Computed values

orthorhombic SrCaSn3 [Cmcm, no. 63]
functional: r2SCAN
free-carrier plasma energy without interband screening: 3.05 eV
minimum Drude plasma frequency over polarization directions: 1.96 eV
position of the lowest plasmon resonance: 11.76 eV
plasmonic figure of merit −ε′/ε″ at 633 nm: 0.11
opaque-surface solar absorptance α_sol: 51 %
luminous transmittance of a 10 nm thick film: 33 %

orthorhombic CrVO2Cl2 [Pmm2, no. 25]
functional: r²SCAN+U+rVV10
mean Bader charge on chromium atoms: 1.80 e
mean Bader charge on vanadium atoms: 1.90 e
mean Bader charge on oxygen atoms: -1.25 e
mean Bader charge on chlorine atoms: -0.60 e

monoclinic Cs2NpPuSe4 [P2/m, no. 10]
functional: r²SCAN+rVV10
cell volume per atom: 34 Å3/atom

hexagonal Ba2Mg6Si3 [P-62m, no. 189]
functional: r2SCAN
remark: metallic, and in good metals electrons carry most of the heat
bulk/shear modulus ratio: 1.34
longitudinal sound velocity: 5.42 km/s
transverse sound velocity: 3.32 km/s
mean sound velocity v_m: 3.66 km/s
Debye temperature θ_D: 368 K
minimum lattice thermal conductivity: 0.76 W/mK